First-principles data

Within HSE06 with spin–orbit coupling, 2H-CaGe2 is found to have a undoped Seebeck coefficient (300 K) of -33 μV/K, a undoped Seebeck coefficient (600 K) of -57 μV/K and a undoped Seebeck coefficient (900 K) of -70 μV/K. Within r²SCAN with spin–orbit coupling, Ta2PdSe6 (C2/m) (remark: The undoped crystal's own electrons and holes change the coefficient by 10 μV/K or more up to 10²⁰ per cm³ at 300 K, up to 10²⁰ at 600 K and up to 10²¹ at 900 K, and the second set's often at heavier doping and lower temperature too. Those values, of which some even have their sign reversed, hang on the overlap, and on giving electrons and holes the same relaxation time. r2SCAN can close a real gap) is found to have a undoped Seebeck coefficient (third, 300 K) of 36 μV/K and a undoped Seebeck coefficient (third, 600 K) of 20 μV/K. orthorhombic tantalum rhodium silicide (TaRhSi) (Pnma) was studied in r²SCAN with spin–orbit coupling (remark: The undoped crystal's own electrons and holes change the coefficient by 10 μV/K or more up to 10²¹ per cm³ at 300 K, up to 10²¹ at 600 K and up to 10²¹ at 900 K, and the second set's often at heavier doping and lower temperature too. Those values hang on the overlap, and on giving electrons and holes the same relaxation time. HSE06 gives these bands no gap), where its undoped Seebeck coefficient (300 K) equals 12 μV/K, its undoped Seebeck coefficient (600 K) equals 8 μV/K and its undoped Seebeck coefficient (900 K) equals 1 μV/K. ZrS2 (P63mc) was studied in r²SCAN with spin–orbit coupling (remark: The undoped crystal's own electrons and holes change the coefficient by 10 μV/K or more up to 10¹⁸ per cm³ at 900 K, and the second set's often at heavier doping and lower temperature too. Those values hang on the gap, and on giving electrons and holes the same relaxation time. r2SCAN usually makes a gap too narrow. HSE06 gives these bands a gap of 1.77 eV), where its undoped Seebeck coefficient (600 K) equals -115 μV/K and its undoped Seebeck coefficient (900 K) equals -87 μV/K. Within r²SCAN with spin–orbit coupling, monoclinic Cu2Al2Te3S (C2) is found to have a undoped Seebeck coefficient (best conducting, 900 K) of -253 μV/K, a undoped Seebeck coefficient (second, 900 K) of -447 μV/K and a undoped Seebeck coefficient (third, 900 K) of -442 μV/K. Within r²SCAN with spin–orbit coupling, tetragonal sodium magnesium antimonide (NaMgSb) (P4/nmm) is found to have a undoped Seebeck coefficient (600 K) of -212 μV/K and a undoped Seebeck coefficient (900 K) of -189 μV/K. Within r²SCAN with spin–orbit coupling, rhombohedral indium tin sulfide (In4SnS8) (R3m) (remark: The undoped crystal's own electrons and holes change the coefficient by 10 μV/K or more up to 10¹⁸ per cm³ at 600 K and up to 10¹⁹ at 900 K, and the second set's often at heavier doping and lower temperature too. Those values, of which some even have their sign reversed, hang on the gap, and on giving electrons and holes the same relaxation time. r2SCAN usually makes a gap too narrow. HSE06 gives these bands a gap of 1.26 eV) is found to have a undoped Seebeck coefficient (a, 600 K) of -537 μV/K, a undoped Seebeck coefficient (a, 900 K) of -350 μV/K, a undoped Seebeck coefficient (c, 600 K) of -458 μV/K and a undoped Seebeck coefficient (c, 900 K) of -308 μV/K. As2TeSe2 (C2/m) was studied in r²SCAN with spin–orbit coupling (remark: The undoped crystal's own electrons and holes change the coefficient by 10 μV/K or more up to 10¹⁸ per cm³ at 600 K and up to 10¹⁹ at 900 K, and the second set's often at heavier doping and lower temperature too. Those values, of which some even have their sign reversed, hang on the gap, and on giving electrons and holes the same relaxation time. r2SCAN usually makes a gap too narrow. HSE06 gives these bands a gap of 0.91 eV), where its undoped Seebeck coefficient (best conducting, 600 K) equals -522 μV/K, its undoped Seebeck coefficient (best conducting, 900 K) equals -369 μV/K, its undoped Seebeck coefficient (second, 600 K) equals -271 μV/K, its undoped Seebeck coefficient (second, 900 K) equals -227 μV/K and its undoped Seebeck coefficient (third, 600 K) equals 378 μV/K.